DFT results

L12 ScIr3
functional: r²SCAN+rVV10
cell volume (Z = 1): 60.18 Å³
volume per atom: 15.05 Å³

CaAuZn3 (Cmcm)
functional: DFT (r2SCAN)
cell volume: 383.1 Å³
number of atoms in the cell: 20